| crystal | symmetry | theory | result |
|---|---|---|---|
| PPt2Te2 | P63/mmc | r2SCAN+rVV10 | unit cell volume 213.4 Å³; number of formula units Z 2 |
| BaHTe2Y | P4/mmm | DFT (PBEsol) | cell volume V 150.2 Å³; number of atoms in the cell 5 |